| formula | space group | theory | remark | result |
|---|---|---|---|---|
| MnGeO4 | C2/m | rVV10 | another spin order may be lower | total magnetic moment 3.0 μB per formula unit |
| RbKPt | P4/nmm, no. 129 | r2SCAN+rVV10 | - | net magnetisation per formula unit 0.00 μB |
| PbPtCl6 | F-43m, no. 216 | r²SCAN | - | total magnetic moment 0.00 μB per formula unit |
| Cs2CrTe2 | Ibam, no. 72 | GGA-PBE | - | magnetic moment 4.0 μB/formula unit |